| crystal | space group | functional | bulk elastic modulus [GPa] | measured |
|---|---|---|---|---|
| BePbSb2 | I-42d, tetragonal | PBEsol | 47 | - |
| brucite Mg(OH)2 | P-3m1, trigonal | B3LYP | 35 | bulk modulus = 42 GPa (brucite) |